First-principles data

At the rev-vdW-DF2 level, Hg(NH2)Br [Pmma, orthorhombic] shows a volume of the unit cell of 166.7 Å³ and a number of atoms in the cell of 10.
According to PET-OMat-S (machine-learned potential), MgRuNi2C [P4/mmm, tetragonal] has a volume of the unit cell of 58.85 Å³ and a number of formula units Z of 1.
At the r²SCAN level, L10 CoNi shows a unit cell volume (2 atoms) of 21.24 Å³ and a volume per atom of 10.62 Å³.
At the GGA-PBE level, L10 titanium aluminide shows a unit-cell volume of 32.49 Å³, a number of formula units Z of 1 and a volume per atom of 16.24 Å³.